Simulation summary

* Co1 Pt2 Rb2 Se4 in C2/m: HSE computed band gap 1.57 eV
* LaZn in Imma: HSE computed band gap 0.00 eV; vs experimental value: LaZn (B2, Pm-3m): band gap = 0 eV (a metal, no gap)
* O4 Rb2 Sm1 Tb1 in P2/m: HSE (remark: 4f levels left out) computed band gap 4.92 eV
* Cu1 O2 Rb1 in Cmcm: r²SCAN computed band gap 1.32 eV
* Hf1 In2 Te4 in P3̄m1: HSE computed band gap 0.42 eV
* Eu1 K1 O4 P1 in Pnma: r²SCAN computed band gap 1.24 eV
* Au1 Br6 Cu1 in R3̄: B3PW91 (remark: doubtful) computed band gap 0.75 eV
* Ag1 Ca1 La1 in I4mm, keeping the CaLaZn lattice: r²SCAN computed band gap 0.00 eV
* TiCl4 in P21/c: B3LYP (remark: it relaxed far from the starting structure) computed band gap 5.33 eV
* In1 Mg2 Sr6 in Fmmm: r²SCAN computed band gap 0.00 eV
* LiCaCoH6 in F-43m, -1% biaxial strain in the (110) plane: PBEsol+DMFT computed band gap 2.08 eV
* Ge4 Ir3 Rh1 Sr2 in P4̄m2: r²SCAN computed band gap 0.00 eV
* As1 Fr1 Sr1 in P4/nmm: HSE computed band gap 1.35 eV
* Cu2 Sb1 Sn1 in P6̄m2: r²SCAN computed band gap 0.00 eV
* Au5 Cu2 Pd5 in C2/m: r²SCAN computed band gap 0.00 eV
* Cs1 S4 Y1 in P4/nbm: r²SCAN+rVV10 computed band gap 1.36 eV
* Al3 Ni4 W1 in I4/mmm: HSE computed band gap 0.00 eV
* Na5Hf2F13 in C2/m: HSE computed band gap 9.02 eV
* Cd1 Mg1 Se4 Zn2 in I4̄2m: BLYP computed band gap 1.24 eV
* B2 Ce3 N3 Ni2 in I4/mmm, +1% biaxial strain in (001), no Poisson relaxation: HSE computed band gap 0.00 eV
* Fr4 O8 P2 Pd1 in P1̄: HSE computed band gap 3.95 eV
* Pu2 Te6 Tl3 Y1 in C2/m: HSE computed band gap 1.27 eV
* Si1 Te3 Tl1 in C2/m: LDA computed band gap 0.00 eV
* Cu2 S2 Se2 Ti1 Zn1 in Fmm2: B3LYP computed band gap 1.67 eV